Crystal, Symmetry, System, Theory, Remark, Result
Cu₃Au₂, C2/m, -, r2SCAN, -, absorption of a small sphere in water (400 to 700 nm) 28 μm²/μm³; absorption of a small sphere in water (700 to 1350 nm) 1.9 μm²/μm³
Ca₄GeP₄, P4₂/nmc, "Li_Ca center, growth conditions giving the lowest defect formation energy", r2SCAN with HSE06 band edges, further charges may be stable, formation energy with Fermi level in mid gap 1.51 eV